Calculations on a F interstitial defect (F_i) in Hf4N5 in I4/m with r2SCAN yield a single-atom fluorine binding energy in the host of 1.30 eV, a V(host + one F atom) − V(host) of 11.3 Å^3 and a M_tot(host cell + one F atom) − M_tot(host cell) of 0.00 μ_B.